Computed values

Crystal; Symmetry; Method; r2SCAN Sommerfeld coefficient [mJ/(mol K²)]
Cd2 Ge2 Sr1; I4/mmm; r²SCAN with the coupling to phonons; 11.61
Pt1 Si3 Th1; I4mm; r²SCAN with the coupling to phonons; 5.53
Li1 Rh4 Y1; F-43m; r²SCAN with the coupling to phonons; 43.79
Zr3Zn; I4/mmm; r²SCAN with the coupling to phonons; 6.37